PBE run on CoHfO3 (R3c) finished: unit cell volume (hexagonal axes) = 346.3 Å³, number of formula units Z = 6
SevenNet-0 (machine-learned potential) run on Pd8Sn3 (C2/m) (remark: doubtful: it relaxed to a cell whose proportions differ from the given one's by over 8%) finished: unit cell volume (Z = 2) = 369.4 Å³
PBEsol run on ErO8Rb3V2 (P-3m1) (remark: not the ground state) finished: unit cell volume = 239.1 Å³, number of atoms in the cell = 14, volume per atom = 17.08 Å³
HSE06 run on Mg2Nb2O7 (C2/c) finished: unit cell volume (Z = 4) = 475.2 Å³, volume per atom = 10.80 Å³
PBE run on ordered Na0.25Li0.75 (Fm-3m) finished: unit cell volume (16 atoms) = 390.8 Å³
LDA run on Ag2Tl3Zn3 (R32) finished: unit cell volume (hexagonal axes) = 458.5 Å³, number of atoms in the cell = 24
r²SCAN run on RuTa2V (Fm-3m) finished: unit cell volume (Z = 4) = 249.6 Å³
GFN1-xTB (tight binding) run on NaCl-type gallium nitride finished: unit cell volume = 88.24 Å³, number of atoms in the cell = 8